DFT-PBEsol predicts that orthorhombic Ba₃SrNi₄O₈ in Imm2 has a volume of the unit cell (32 atoms) of 480.8 Å³ and a volume per atom of 15.03 Å³.